Calculated properties

| Crystal | Symmetry | System | Method | Remark | Result |
|---|---|---|---|---|---|
| B3 BeSe | - | - | r2SCAN+rVV10 | - | shear modulus 57 GPa; Young's modulus 139 GPa |
| La3Ni2Ru4 | P-1 | - | DFT (r2SCAN) | - | plasma frequency 2.67 eV; rms Fermi velocity 2.70 ×10⁵ m/s; resistivity times mean free path 20.5 ×10⁻¹⁶ Ω m²; lowest plasma frequency 1.52 eV; highest plasma frequency 3.52 eV; resistivity times mean free path along best axis 12.9 ×10⁻¹⁶ Ω m² |
| Ca4MgSi2N6 | Fddd | Si vacancy (VSi), in the growth limit that most favours this defect | r2SCAN with HSE06 band edges | - | formation energy with Fermi level at valence band top (charge +2) 1.19 eV; formation energy with Fermi level at valence band top (charge +1) 2.40 eV; formation energy with Fermi level at valence band top (charge 0) 3.98 eV; formation energy with Fermi level at valence band top (charge -1) 5.92 eV; formation energy with Fermi level at valence band top (charge -2) 8.03 eV; formation energy with Fermi level at valence band top (charge -3) 10.22 eV |
| Si(110) covered by MoO3(100), lattice match 4 | - | - | r2SCAN+rVV10 | - | work of separation 1.50 J/m²; shortest distance across 1.63 Å; interface dipole 1.42 eV |
| LiSrNp2O8 | C2/m | - | hybrid DFT (HSE06) | - | sizes of the largest moments within atomic spheres (Np) 0.89 μB |
| LiLaAu2Zn2 | C2/m | - | DFT-PBEsol | doubtful: it relaxed to a cell whose proportions differ from the given one's by over 8% | formation energy -0.54 eV per atom |
| PdV2Se2S4 | C2/m | - | r2SCAN+rVV10 | - | electrons per atom (filled shells, S 3p) 4.4; band centre from the Fermi level (filled shells, S 3p) -3.59 eV |
| MgGeN2 | I-42d | N vacancy (VN) | r2SCAN with HSE06 band edges | - | transition level above valence band (0/-1) 3.28 eV; transition level below conduction band (0/-1) 0.68 eV |
| SbOF3 | P21/c | - | r2SCAN+rVV10 | - | electron mass (at 4° from c) 0.52 m_e; electron mass (along b) 0.68 m_e; electron mass (at 4° from the normal to the bc plane) 0.75 m_e |
| NbV2O6 | P1 | - | r2SCAN+U | - | magnetic moment 0.00 μB per atom |
| CuMnTiS4 | Imma | - | DFT (r2SCAN) | - | site moments (Cu) -0.09 μB; site moments (Mn) 3.71 μB; site moments (Ti) 0.24 μB |
| Zr2ON2 | P1 | - | r2SCAN + spin-orbit coupling | - | valence spin splitting 6 meV; conduction spin splitting 0.00 meV |
| PdSb2F12 | P-1 | p-type carriers | r2SCAN + spin-orbit coupling | The undoped crystal's own electrons and holes change the coefficient by 10 μV/K or more up to 10¹⁹ per cm³ at 600 K and up to 10²⁰ at 900 K, and the second set's often at heavier doping and lower temperature too. Those values, of which some even have their sign reversed, hang on the gap, and on giving electrons and holes the same relaxation time. r2SCAN usually makes a gap too narrow. HSE06 gives these bands a gap of 2.87 eV; The holes are so heavy that they may hop rather than move in bands, which the calculation assumes | highest power factor over relaxation time (300 K) 4.1 ×10¹⁰ W/(m K² s); highest power factor over relaxation time (600 K) 2.6 ×10¹⁰ W/(m K² s); highest power factor over relaxation time (900 K) 1.8 ×10¹⁰ W/(m K² s) |
| Ga2GeSe | I-42d | start: r²SCAN | G0W0 from r2SCAN | - | least direct gap by G0W0 from r2SCAN 1.24 eV; excess of the least direct gap over the band gap by G0W0 from r2SCAN 0.00 eV |
| Y6Si2SbTe3 | C2/m | - | r2SCAN+rVV10 | - | elastic constant (C44) 67.5 GPa; elastic constant (C55) 37.8 GPa; elastic constant (C66) 33.1 GPa; elastic constant (C15) 14.8 GPa; elastic constant (C25) -7.7 GPa; elastic constant (C35) -5.7 GPa |
| Sc2CoGe3 | Cm | - | DFT (r2SCAN) | - | resistivity times mean free path along worst axis 28.9 ×10⁻¹⁶ Ω m² |
| Ta2RhPd6 | C2/m | - | DFT (r2SCAN) | - | resistivity times mean free path along worst axis 23.7 ×10⁻¹⁶ Ω m² |
| Ca4AgIn12 | Im-3m | - | DFT (r2SCAN) | - | bulk modulus 45 GPa |
| NdPO4 | P21/c | - | PBE+D3 | - | elastic constant C33 189 GPa; elastic constant C44 54.6 GPa; elastic constant C66 51.3 GPa |
| Li2Sr3Nb4O13 | I4/mmm | - | DFT (r2SCAN) | - | shear modulus 82 GPa; Young's modulus 205 GPa |
| YScI6 | C2 | - | r2SCAN+rVV10 shifted to the HSE06 gap | - | refractive index at 589 nm (nearly perpendicular to the ab plane) 2.22; refractive index at 589 nm (along b) 2.28; refractive index at 589 nm (at 3° from a) 2.29 |
| Y5MgAu6 | Immm | - | DFT (r2SCAN) | - | unscreened plasma energy of free electrons 4.36 eV; least unscreened plasma energy over polarisations 3.99 eV; lowest plasmon 12.07 eV; plasmonic quality −ε1/ε2 at 633 nm 0.76; sunlight absorbed by an opaque piece 35 %; daylight through a 10 nm film 51 % |
| Li2ZnGeS4 | I-42m | - | DFT-PBEsol | - | lowest optical phonon at the zone centre (negative if imaginary) 103.9 cm⁻¹; mean electronic relative permittivity 5.202; long-wavelength refractive index (mean over directions) 2.281; birefringence (extraordinary less ordinary index) -0.131 |
| BaAg2Al | R-3m | - | AM05 | - | density of states within about 0.2 eV of the Fermi level 0.562 states/eV per atom; mean Fermi velocity 5.663 10⁵ m/s |
| Sr2SnSe4 | P21/c | recoil-free γ-ray resonance absorption by tin-119 | r2SCAN+rVV10 | - | isomer shift against CaSnO3 or SnO2 (Sn) 1.54 mm/s; quadrupole splitting (Sn) -0.33 mm/s; field gradient Vzz (Sn) 3.47 ×10²¹ V/m²; field gradient's asymmetry (Sn) 0.97 |
| AgPO3 | P21/c | - | r2SCAN shifted to the HSE06 gap | - | onset of direct absorption at 1 per μm 4.59 eV; theoretical onset above band gap 0.77 eV; onset of direct absorption at 10 per μm 6.95 eV; direct absorption at 589 nm 0.00 per μm; efficiency of an ideal solar cell 0.5 μm thick by direct absorption 0.0 % |
| ZrCu2Zn | Fm-3m | dilute Pt dopant | DFT (r2SCAN) | it replaces Cu; with a chemical potential of -0.11 eV for the replaced atom | heat of solution from its element -1.31 eV |
| palladium contact on GaN, Pd(001)/GaN(0001), with antimony on the nitrogen site at the interface | - | impurity sheet density 1.42×10¹⁴ cm⁻² | DFT (r2SCAN) | a lone dopant may differ; an idealized interface; this method failed its lab check on Si and Ge | shift of the electron barrier (doped less clean) -0.30 eV |
| VAu | P4/nmm | P = 16 GPa | DFT (r2SCAN) | - | density of states within about 0.2 eV of the Fermi level 0.572 states/eV per atom; mean Fermi velocity 3.761 10⁵ m/s; spin polarisation near the Fermi level 24.70 %; largest spin moment on one atom 0.774 μB |
| C10H9Cl2NO3 | P-1 | - | r2SCAN+rVV10 | - | electron effective mass 10.00 electron masses |
| NaLaGa4S8 | Fddd | substitutional N impurity at the S site (NS), Wyck. 32h, x/a = 0.0, y/b = 0.34, z/c = 0.5 | r2SCAN with HSE06 band edges | - | emission width at 300 K (electron capture at charge 0) 0.49 eV |
| ErAgSe2 | P212121 | - | DFT (r2SCAN) | - | bulk over shear modulus 2.35; longitudinal sound speed 3.55 km/s; transverse sound speed 1.85 km/s; mean sound speed 2.07 km/s; Debye temperature 212 K; minimum lattice thermal conductivity 0.48 W/(m K) |